- Ir5 V4 W1 (space group P4/mmm, #123): r2SCAN interband ε2 (0.5 eV) 30, interband ε2 (0.75 eV) 23, interband ε2 (1 eV) 23, interband ε2 (1.25 eV) 27, interband ε2 (1.5 eV) 28, interband ε2 (2 eV) 32
- Ag3 Zr1 (space group Pmmn, #59): r2SCAN interband ε2 (0.5 eV) 48, interband ε2 (0.75 eV) 37, interband ε2 (1 eV) 31, interband ε2 (1.25 eV) 21, interband ε2 (1.5 eV) 22, interband ε2 (2 eV) 19
- C4 Rh1 Y3 (space group Immm, #71): r2SCAN interband ε2 (0.5 eV) 9.3, interband ε2 (0.75 eV) 9.3, interband ε2 (1 eV) 16, interband ε2 (1.25 eV) 16, interband ε2 (1.5 eV) 15, interband ε2 (2 eV) 18
- As1 C1 Nb1 Ti1 (space group P-6m2, #187): r2SCAN interband ε2 (3 eV) 14, interband ε2 (5 eV) 10
- Rh12 Ti3 V1 (space group P4/mmm, #123): r2SCAN interband ε2 (3 eV) 28, interband ε2 (5 eV) 6.3
- LaScS2 (space group R3m): r2SCAN interband ε2 (3 eV) 2.2, interband ε2 (5 eV) 6.9
- Ni2 Sn1 Tb2 (space group Immm, #71): r2SCAN interband ε2 (3 eV) 11, interband ε2 (5 eV) 7.4
- Al2 Co3 Mg1 (space group P4/mmm, #123): r2SCAN interband ε2 (0.5 eV) 25, interband ε2 (0.75 eV) 22, interband ε2 (1 eV) 23, interband ε2 (1.25 eV) 27, interband ε2 (1.5 eV) 21, interband ε2 (2 eV) 19
- Pd4Cu3In (space group I4/mmm): r2SCAN interband ε2 (0.5 eV) 51, interband ε2 (0.75 eV) 25, interband ε2 (1 eV) 30, interband ε2 (1.25 eV) 25, interband ε2 (1.5 eV) 22, interband ε2 (2 eV) 17
- Pt1 Ru2 Y4 (space group R-3m, #166): r2SCAN interband ε2 (0.5 eV) 48, interband ε2 (0.75 eV) 54, interband ε2 (1 eV) 44, interband ε2 (1.25 eV) 36, interband ε2 (1.5 eV) 32, interband ε2 (2 eV) 17
- Ga1 Ge1 Ni6 (space group P4/mmm, #123): r2SCAN interband ε2 (3 eV) 8.9, interband ε2 (5 eV) 7.7
- Mn3 Ta2 Ti3 (space group Immm, #71): r2SCAN interband ε2 (3 eV) 18, interband ε2 (5 eV) 11
- Zr6As2S (space group C2/m): r2SCAN interband ε2 (0.5 eV) 58, interband ε2 (0.75 eV) 42, interband ε2 (1 eV) 36, interband ε2 (1.25 eV) 28, interband ε2 (1.5 eV) 25, interband ε2 (2 eV) 20
- Bi1 Sr2 (space group I4/mmm, #139): r²SCAN+rVV10 interband ε2 (0.5 eV) 2.5, interband ε2 (0.75 eV) 2.7, interband ε2 (1 eV) 3.0, interband ε2 (1.25 eV) 3.5, interband ε2 (1.5 eV) 4.6, interband ε2 (2 eV) 4.7
- As3 La2 Ni4 P1 (space group P-4m2, #115): r2SCAN interband ε2 (0.5 eV) 52, interband ε2 (0.75 eV) 45, interband ε2 (1 eV) 28, interband ε2 (1.25 eV) 19, interband ε2 (1.5 eV) 15, interband ε2 (2 eV) 14
- Ca3 Cu2 Ge3 (space group Cmcm, #63): r2SCAN interband ε2 (3 eV) 11, interband ε2 (5 eV) 6.4